Calculated properties

r2SCAN meta-GGA run on NbV2W (No. 123) finished: ΔH_f = 0.0 eV atom⁻¹